Simulation summary

1. K4HI3 (space group Pm-3m, cubic): HSE computed band gap 4.00 eV
2. ordered Sn0.25Si0.75 (space group Fmm2, orthorhombic): GFN1-xTB (tight binding) mean atomic volume 25.4 Å³/atom